DFT results

calcium orthosilicate (#227)
functional: r2SCAN
electronic permittivity by r2SCAN: 3.20